Simulation summary

triclinic Sb2S3 [P-1]
functional: PET-OMat-S+D3(BJ) (machine-learned potential)
remark: doubtful: it relaxed to a cell whose proportions differ from the given one's by over 8%
unit cell volume: 517.0 Å³
number of formula units Z: 4

orthorhombic SrTiO3 [Amm2]
functional: r2SCAN
unit cell volume: 120.0 Å³
number of formula units Z: 2

monoclinic FrPu2Cl6 [C2/m]
functional: r2SCAN+rVV10
unit cell volume (18 atoms): 677.5 Å³

Ge2S5 [C2/m]
functional: PBEsol
unit cell volume: 298.6 Å³
number of formula units Z: 2

triclinic Cu3RuO5 [P-1]
functional: r2SCAN
unit cell volume (Z = 4): 380.2 Å³

orthorhombic ZnHfN [Ibam]
functional: r2SCAN
unit cell volume: 1797 Å³
number of atoms in the cell: 144

rhombohedral In4PAs3 [R3m]
functional: GFN1-xTB (tight binding)
unit cell volume (hexagonal axes): 664.2 Å³
number of formula units Z: 3

orthorhombic VNiPd [Imm2]
functional: r2SCAN
unit cell volume (Z = 2): 76.62 Å³